Calculated properties

Task: estimate the r²SCAN+rVV10 result for CdBiSb (P3m1, no. 156).
Answer: energy above the convex hull 123 meV atom⁻¹, atomization energy per atom 2.16 eV atom⁻¹, D(E_F) 0.41 per eV per atom, Sommerfeld constant without mass enhancement 2.88 mJ/(mol K²), mass per unit volume 8.42 g/cm^3 and formation energy with SOC 0.076 eV atom⁻¹

Q: What does r²SCAN give for Mg3Rh4Ga (R-3m)?
A: The energy above the convex hull is 0.0 meV atom⁻¹, the atomization energy per atom is 4.32 eV atom⁻¹, the D(E_F) is 0.39 per eV per atom, the Sommerfeld constant without mass enhancement is 7.36 mJ/(mol K²) and the mass per unit volume is 8.04 g/cm^3.

Q: What does r²SCAN give for Fe2CoSi (Immm, no. 71)?
A: The energy above the convex hull is 78 meV atom⁻¹, the atomization energy per atom is 4.93 eV atom⁻¹, the D(E_F) is 0.42 per eV per atom, the Sommerfeld constant without mass enhancement is 3.96 mJ/(mol K²) and the mass per unit volume is 7.42 g/cm^3.

Task: estimate the r²SCAN result for SrZnGe (P63/mmc, no. 194).
Answer: energy above the convex hull 15 meV atom⁻¹, atomization energy per atom 3.00 eV atom⁻¹, D(E_F) 0.23 per eV per atom, Sommerfeld constant without mass enhancement 1.62 mJ/(mol K²) and mass per unit volume 5.08 g/cm^3

Task: estimate the r²SCAN+rVV10 result for Nb2MoTe4Se2 (R3m, no. 160).
Answer: energy above the convex hull 85 meV atom⁻¹, atomization energy per atom 4.43 eV atom⁻¹, D(E_F) 0.31 per eV per atom, Sommerfeld constant without mass enhancement 6.57 mJ/(mol K²), mass per unit volume 6.99 g/cm^3 and formation energy with SOC -0.539 eV atom⁻¹

Task: estimate the r²SCAN result for LaAgAu2Ga2 (P-3m1, no. 164).
Answer: energy above the convex hull 69 meV atom⁻¹, atomization energy per atom 3.79 eV atom⁻¹, D(E_F) 0.51 per eV per atom, Sommerfeld constant without mass enhancement 7.20 mJ/(mol K²), mass per unit volume 10.51 g/cm^3 and formation energy with SOC -0.581 eV atom⁻¹

Task: estimate the r²SCAN result for NiZn2Ga (P63/mmc, no. 194).
Answer: energy above the convex hull 37 meV atom⁻¹, atomization energy per atom 2.84 eV atom⁻¹, D(E_F) 0.24 per eV per atom, Sommerfeld constant without mass enhancement 2.20 mJ/(mol K²) and mass per unit volume 7.85 g/cm^3

Task: estimate the r²SCAN result for Cu6AgIn (P-6m2, no. 187).
Answer: energy above the convex hull 59 meV atom⁻¹, atomization energy per atom 3.54 eV atom⁻¹, D(E_F) 0.23 per eV per atom, Sommerfeld constant without mass enhancement 4.24 mJ/(mol K²) and mass per unit volume 9.37 g/cm^3

Task: estimate the r²SCAN result for Co2As (Amm2).
Answer: energy above the convex hull 136 meV atom⁻¹, atomization energy per atom 4.11 eV atom⁻¹, D(E_F) 0.60 per eV per atom, Sommerfeld constant without mass enhancement 4.26 mJ/(mol K²) and mass per unit volume 8.81 g/cm^3
In experiments on Co2As (phase not stated), the density is 8.28 g/cm³.

Task: estimate the r²SCAN+rVV10 result for SrZrSb2 (R3m).
Answer: energy above the convex hull 58 meV atom⁻¹, atomization energy per atom 4.34 eV atom⁻¹, D(E_F) 0.24 per eV per atom, Sommerfeld constant without mass enhancement 2.28 mJ/(mol K²), mass per unit volume 5.78 g/cm^3 and formation energy with SOC -0.960 eV atom⁻¹

Task: estimate the r²SCAN result for Ba2InAl7 (P-4m2).
Answer: energy above the convex hull 11 meV atom⁻¹, atomization energy per atom 3.46 eV atom⁻¹, D(E_F) 0.22 per eV per atom, Sommerfeld constant without mass enhancement 5.1 mJ/(mol K²) and mass per unit volume 3.93 g/cm^3

Task: estimate the r²SCAN+rVV10 result for La2CoC (Immm, no. 71).
Answer: energy above the convex hull 17 meV atom⁻¹, atomization energy per atom 5.46 eV atom⁻¹, D(E_F) 0.77 per eV per atom, Sommerfeld constant without mass enhancement 7.28 mJ/(mol K²) and mass per unit volume 5.96 g/cm^3

Task: estimate the r²SCAN+rVV10 result for Ba2PtGa (R3m).
Answer: energy above the convex hull 28 meV atom⁻¹, atomization energy per atom 4.08 eV atom⁻¹, D(E_F) 0.80 per eV per atom, Sommerfeld constant without mass enhancement 7.52 mJ/(mol K²), mass per unit volume 6.00 g/cm^3 and formation energy with SOC -0.663 eV atom⁻¹

Q: What does r²SCAN give for Zr5Sn2C3 (R-3m)?
A: The energy above the convex hull is 0.0 meV atom⁻¹, the atomization energy per atom is 6.71 eV atom⁻¹, the D(E_F) is 0.27 per eV per atom, the Sommerfeld constant without mass enhancement is 6.5 mJ/(mol K²), the mass per unit volume is 7.09 g/cm^3 and the formation energy with SOC is -0.925 eV atom⁻¹.

Task: estimate the r²SCAN result for Ca2Mn2Ge2N (C2/m, no. 12).
Answer: energy above the convex hull 0.0 meV atom⁻¹, atomization energy per atom 4.04 eV atom⁻¹, D(E_F) 0.24 per eV per atom, Sommerfeld constant without mass enhancement 3.99 mJ/(mol K²) and mass per unit volume 4.67 g/cm^3

Q: What does r²SCAN give for MgPd12In3 (P4/mmm, no. 123)?
A: The energy above the convex hull is 28 meV atom⁻¹, the atomization energy per atom is 4.10 eV atom⁻¹, the D(E_F) is 0.78 per eV per atom, the Sommerfeld constant without mass enhancement is 29.6 mJ/(mol K²) and the mass per unit volume is 10.82 g/cm^3.